Simulation summary

Calculations on tetragonal Ga₂CoTa (#123) with DFT-r2SCAN yield a states at the Fermi level per eV per atom of its element (Ta 5d) of 0.63, a states at the Fermi level per eV per atom of its element (Co 3d) of 0.40, a states at the Fermi level per eV per atom of its element (Ga 4s) of 0.023 and a states at the Fermi level per eV per atom of its element (Ga 4p) of 0.11.

With DFT-r2SCAN, we obtain for tetragonal RhNiMnGe (#119) a states at the Fermi level per eV per atom of its element (Mn 3d) of 0.32, a states at the Fermi level per eV per atom of its element (Ni 3d) of 0.37, a states at the Fermi level per eV per atom of its element (Rh 4d) of 0.35, a states at the Fermi level per eV per atom of its element (Ge 4s) of 0.031 and a states at the Fermi level per eV per atom of its element (Ge 4p) of 0.29.

With DFT-r2SCAN, we obtain for monoclinic Pt₆RuFe (#12) a states at the Fermi level per eV per atom of its element (Fe 3d) of 0.43, a states at the Fermi level per eV per atom of its element (Ru 4d) of 1.06 and a states at the Fermi level per eV per atom of its element (Pt 5d) of 0.74.

With DFT-r2SCAN, we obtain for orthorhombic AlCr₅Nb₆ (#71) a states at the Fermi level per eV per atom of its element (Nb 4d) of 0.49, a states at the Fermi level per eV per atom of its element (Cr 3d) of 0.95 and a states at the Fermi level per eV per atom of its element (Al 3p) of 0.29.

Calculations on monoclinic Fe₁₂Ca₂As₇ (#6) with DFT-r2SCAN yield a states at the Fermi level per eV per atom of its element (Ca 3d) of 0.14, a states at the Fermi level per eV per atom of its element (Fe 3d) of 0.56, a states at the Fermi level per eV per atom of its element (As 4s) of 0.011 and a states at the Fermi level per eV per atom of its element (As 4p) of 0.13.

With DFT-r2SCAN, we obtain for Ag4In2Ga5 (Immm) a states at the Fermi level per eV per atom of its element (Ag 4d) of 0.054, a states at the Fermi level per eV per atom of its element (In 5s) of 0.14, a states at the Fermi level per eV per atom of its element (In 5p) of 0.25, a states at the Fermi level per eV per atom of its element (Ga 4s) of 0.086 and a states at the Fermi level per eV per atom of its element (Ga 4p) of 0.32.

Calculations on orthorhombic AuPd₃Ba₄ (#25) with DFT-r2SCAN yield a states at the Fermi level per eV per atom of its element (Ba 5d) of 0.49, a states at the Fermi level per eV per atom of its element (Pd 4d) of 0.069 and a states at the Fermi level per eV per atom of its element (Au 5d) of 0.027.

With DFT-r2SCAN, we obtain for tetragonal CuCoBa₂N (#123) a states at the Fermi level per eV per atom of its element (Ba 5d) of 0.65, a states at the Fermi level per eV per atom of its element (Co 3d) of 0.39, a states at the Fermi level per eV per atom of its element (Cu 3d) of 0.040 and a states at the Fermi level per eV per atom of its element (N 2p) of 0.066.

With DFT-r2SCAN, we obtain for tetragonal In₄CuRh₃ (#139) a states at the Fermi level per eV per atom of its element (Rh 4d) of 0.62, a states at the Fermi level per eV per atom of its element (Cu 3d) of 0.11, a states at the Fermi level per eV per atom of its element (In 5s) of 0.043 and a states at the Fermi level per eV per atom of its element (In 5p) of 0.24.

Calculations on orthorhombic Pt₃Ni₂Mn (#65) with DFT-r2SCAN yield a states at the Fermi level per eV per atom of its element (Mn 3d) of 0.25, a states at the Fermi level per eV per atom of its element (Ni 3d) of 1.03 and a states at the Fermi level per eV per atom of its element (Pt 5d) of 0.44.

With DFT-r2SCAN, we obtain for monoclinic CuZrY (#12) a states at the Fermi level per eV per atom of its element (Y 4d) of 1.07, a states at the Fermi level per eV per atom of its element (Zr 4d) of 1.24 and a states at the Fermi level per eV per atom of its element (Cu 3d) of 0.091.

With DFT-r2SCAN, we obtain for tetragonal PdRuMo₂ (#139) a states at the Fermi level per eV per atom of its element (Mo 4d) of 0.58, a states at the Fermi level per eV per atom of its element (Ru 4d) of 0.47 and a states at the Fermi level per eV per atom of its element (Pd 4d) of 0.15.

With DFT-r2SCAN, we obtain for monoclinic Zn₁₁NiCa (#12) a states at the Fermi level per eV per atom of its element (Ca 3d) of 0.81, a states at the Fermi level per eV per atom of its element (Ni 3d) of 0.63 and a states at the Fermi level per eV per atom of its element (Zn 3d) of 0.009.

Calculations on Cu2AuZn (P4/mmm) with DFT-r2SCAN yield a states at the Fermi level per eV per atom of its element (Cu 3d) of 0.099, a states at the Fermi level per eV per atom of its element (Au 5d) of 0.090 and a states at the Fermi level per eV per atom of its element (Zn 3d) of 0.005.

With DFT-r2SCAN, we obtain for monoclinic Y₄CaS₄ (#12) a states at the Fermi level per eV per atom of its element (Ca 3d) of 0.22, a states at the Fermi level per eV per atom of its element (Y 4d) of 0.95 and a states at the Fermi level per eV per atom of its element (S 3p) of 0.067.

With DFT-r2SCAN, we obtain for MnCo (Imma) a states at the Fermi level per eV per atom of its element (Mn 3d) of 0.31 and a states at the Fermi level per eV per atom of its element (Co 3d) of 0.39.

Calculations on tetragonal CuNi₁₄Mo (#123) with DFT-r2SCAN yield a states at the Fermi level per eV per atom of its element (Mo 4d) of 0.91, a states at the Fermi level per eV per atom of its element (Ni 3d) of 1.09 and a states at the Fermi level per eV per atom of its element (Cu 3d) of 0.27.

With DFT-r2SCAN, we obtain for orthorhombic RuMnAs₂ (#31) a states at the Fermi level per eV per atom of its element (Mn 3d) of 0.41, a states at the Fermi level per eV per atom of its element (Ru 4d) of 0.76, a states at the Fermi level per eV per atom of its element (As 4s) of 0.062 and a states at the Fermi level per eV per atom of its element (As 4p) of 0.24.

With r²SCAN+rVV10, we obtain for tetragonal SnY₅Te₄ (#87) a states at the Fermi level per eV per atom of its element (Y 4d) of 0.73, a states at the Fermi level per eV per atom of its element (Sn 5s) of 0.006, a states at the Fermi level per eV per atom of its element (Sn 5p) of 0.14, a states at the Fermi level per eV per atom of its element (Te 5s) of 0.006 and a states at the Fermi level per eV per atom of its element (Te 5p) of 0.073.

With DFT-r2SCAN, we obtain for orthorhombic Zn₄RhSr (#51) a states at the Fermi level per eV per atom of its element (Sr 4d) of 0.50, a states at the Fermi level per eV per atom of its element (Rh 4d) of 0.36 and a states at the Fermi level per eV per atom of its element (Zn 3d) of 0.007.

With DFT-r2SCAN, we obtain for monoclinic InAu₆Cu₅ (#10) a states at the Fermi level per eV per atom of its element (Cu 3d) of 0.10, a states at the Fermi level per eV per atom of its element (Au 5d) of 0.085, a states at the Fermi level per eV per atom of its element (In 5s) of 0.12 and a states at the Fermi level per eV per atom of its element (In 5p) of 0.46.

With r²SCAN+rVV10, we obtain for Sr3LaY3Te8 (R-3m) a states at the Fermi level per eV per atom of its element (Sr 4d) of 0.30, a states at the Fermi level per eV per atom of its element (La 5d) of 0.53, a states at the Fermi level per eV per atom of its element (La 4f) of 0.069, a states at the Fermi level per eV per atom of its element (Y 4d) of 0.87, a states at the Fermi level per eV per atom of its element (Te 5s) of 0.003 and a states at the Fermi level per eV per atom of its element (Te 5p) of 0.052.

With DFT-r2SCAN, we obtain for cubic InNiCoTi (#216) a states at the Fermi level per eV per atom of its element (Ti 3d) of 0.55, a states at the Fermi level per eV per atom of its element (Co 3d) of 0.099, a states at the Fermi level per eV per atom of its element (Ni 3d) of 0.21, a states at the Fermi level per eV per atom of its element (In 5s) of 0.006 and a states at the Fermi level per eV per atom of its element (In 5p) of 0.11.

With DFT-r2SCAN, we obtain for orthorhombic CuSc₃ (#63) a states at the Fermi level per eV per atom of its element (Sc 3d) of 0.89 and a states at the Fermi level per eV per atom of its element (Cu 3d) of 0.080.

With DFT-r2SCAN, we obtain for tetragonal Cu₃Mg (#139) a states at the Fermi level per eV per atom of its element (Cu 3d) of 0.079.

With DFT-r2SCAN, we obtain for tetragonal Ga₅CoHo (#123) a states at the Fermi level per eV per atom of its element (Ho 5d) of 0.28, a states at the Fermi level per eV per atom of its element (Co 3d) of 0.50, a states at the Fermi level per eV per atom of its element (Ga 4s) of 0.030 and a states at the Fermi level per eV per atom of its element (Ga 4p) of 0.16.

With DFT-r2SCAN, we obtain for orthorhombic AuY₂Si (#38) a states at the Fermi level per eV per atom of its element (Y 4d) of 0.45, a states at the Fermi level per eV per atom of its element (Au 5d) of 0.047 and a states at the Fermi level per eV per atom of its element (Si 3p) of 0.095.

Calculations on trigonal CuPtRh (#156) with DFT-r2SCAN yield a states at the Fermi level per eV per atom of its element (Rh 4d) of 1.61, a states at the Fermi level per eV per atom of its element (Pt 5d) of 0.68 and a states at the Fermi level per eV per atom of its element (Cu 3d) of 0.23.

With DFT-r2SCAN, we obtain for CoNi5Ir2 (Pbam) a states at the Fermi level per eV per atom of its element (Co 3d) of 0.66, a states at the Fermi level per eV per atom of its element (Ni 3d) of 0.91 and a states at the Fermi level per eV per atom of its element (Ir 5d) of 1.03.

Calculations on orthorhombic Al₂CuNi₃ (#65) with DFT-r2SCAN yield a states at the Fermi level per eV per atom of its element (Ni 3d) of 0.47, a states at the Fermi level per eV per atom of its element (Cu 3d) of 0.19 and a states at the Fermi level per eV per atom of its element (Al 3p) of 0.26.

Calculations on orthorhombic ZnBiAgO₄ (#74) with DFT-r2SCAN yield a states at the Fermi level per eV per atom of its element (Ag 4d) of 0.32, a states at the Fermi level per eV per atom of its element (Bi 6s) of 0.001, a states at the Fermi level per eV per atom of its element (Bi 6p) of 0.002, a states at the Fermi level per eV per atom of its element (Zn 3d) of 0.010 and a states at the Fermi level per eV per atom of its element (O 2p) of 0.061.

Calculations on La8Sb3Te4S (R-3m) with r²SCAN+rVV10 yield a states at the Fermi level per eV per atom of its element (La 5d) of 0.69, a states at the Fermi level per eV per atom of its element (La 4f) of 0.13, a states at the Fermi level per eV per atom of its element (Sb 5s) of 0.002, a states at the Fermi level per eV per atom of its element (Sb 5p) of 0.080, a states at the Fermi level per eV per atom of its element (Te 5s) of 0.003 and a states at the Fermi level per eV per atom of its element (Te 5p) of 0.069.